Calculated properties

| Crystal | Symmetry | Theory | Result |
|---|---|---|---|
| AgPtSc2 | No. 123 | DFT-r2SCAN | mean Bader charge (Sc) 1.62 e; mean Bader charge (Pt) -1.92 e; mean Bader charge (Ag) -1.32 e |
| Au6MgGe2 | No. 12 | DFT-r2SCAN | mean Bader charge (Mg) 1.64 e; mean Bader charge (Au) -0.43 e; mean Bader charge (Ge) 0.49 e |